Calculated properties

Q: What does r2SCAN give for zirconium nickel palladium arsenide (Zr3Ni3PdAs4) in Pm, No. 6?
A: The intraband plasma frequency is 1.05 eV, the root-mean-square Fermi velocity is 2.32 ×10⁵ m/s, the ρ_0 × λ is 111 ×10⁻¹⁶ Ω m², the minimum plasma energy ħω_p is 0.85 eV, the maximum plasma frequency is 1.17 eV and the ρ × λ (best axis) is 87.4 ×10⁻¹⁶ Ω m².

Task: estimate the r2SCAN result for strontium platinum zinc germanide (Sr2PtZn4Ge3) in P-4m2, No. 115.
Answer: intraband plasma frequency 3.91 eV, root-mean-square Fermi velocity 5.49 ×10⁵ m/s, ρ_0 × λ 21.5 ×10⁻¹⁶ Ω m², minimum plasma energy ħω_p 2.62 eV, maximum plasma frequency 4.42 eV and ρ × λ (best axis) 17.8 ×10⁻¹⁶ Ω m²

Task: estimate the r2SCAN result for manganese nickel rhodium nitride (Mn2NiRhN) in P4/mmm, No. 123.
Answer: intraband plasma frequency 3.57 eV, root-mean-square Fermi velocity 3.66 ×10⁵ m/s, ρ_0 × λ 15.8 ×10⁻¹⁶ Ω m², minimum plasma energy ħω_p 3.31 eV, maximum plasma frequency 4.04 eV and ρ × λ (best axis) 15.5 ×10⁻¹⁶ Ω m²

Q: What does r2SCAN give for molybdenum osmium boride (Mo2OsB2) in Pnnm, No. 58?
A: The intraband plasma frequency is 3.77 eV, the root-mean-square Fermi velocity is 3.24 ×10⁵ m/s, the ρ_0 × λ is 12.6 ×10⁻¹⁶ Ω m², the minimum plasma energy ħω_p is 3.21 eV, the maximum plasma frequency is 4.33 eV and the ρ × λ (best axis) is 9.57 ×10⁻¹⁶ Ω m².